Formula & Symmetry & Functional & Lowest optical phonon at the zone centre (negative if imaginary) [cm⁻¹] \\
\hline
Au7Pd & Fm-3m & PET-OMAD-S (machine-learned potential) & 64.99 \\